Simulation summary

compound	space group	case	functional	lowest optical-branch frequency at the BZ center (negative for an imaginary mode) [1/cm]
TaAlPb$_2$O$_6$	Fm-3m	external pressure of 1.5 GPa	SevenNet-0 (machine-learned potential)	-30.32